Computed values

Task: estimate the r²SCAN result for Hg2NaO4Sc (space group No. 12).
Answer: magnetic moment 0.00 μB per atom

Task: estimate the LDA result for Cl3CsNi (space group No. 166).
Answer: magnetic moment 0.13 μB per atom

Q: What does r²SCAN give for FeO4Sb (space group No. 13)?
A: The magnetic moment is 0.00 μB per atom.

Task: estimate the r²SCAN result for NiPd3Sn2Tm2 (space group No. 224) (remark: 4f moments left out).
Answer: magnetic moment 0.00 μB per atom

Q: What does r²SCAN give for CaGa2 (space group No. 74)?
A: The magnetic moment is 0.00 μB per atom.

Q: What does r²SCAN give for Br4PdRb2 (space group No. 12)?
A: The magnetic moment is 0.00 μB per atom.

Q: What does r²SCAN give for MoO7TeZn2 (space group No. 4)?
A: The magnetic moment is 0.00 μB per atom.

Task: estimate the r2SCAN+rVV10 result for EuGa2O4 (space group No. 20) (remark: the magnetic order is undecided).
Answer: magnetic moment 0.99 μB per atom

Q: What does HSEsol give for AsBaBiMn (space group No. 139)?
A: The magnetic moment is 0.00 μB per atom.

Q: What does r²SCAN give for Cs2CuHgF6 (space group I4/mmm) (remark: the magnetic order is undecided)?
A: The magnetic moment is 0.10 μB per atom.

Q: What does r2SCAN+rVV10 give for BiSeI (space group Pmmn)?
A: The magnetic moment is 0.00 μB per atom.

Q: What does r²SCAN give for PtCuSi (space group Pnma)?
A: The magnetic moment is 0.00 μB per atom.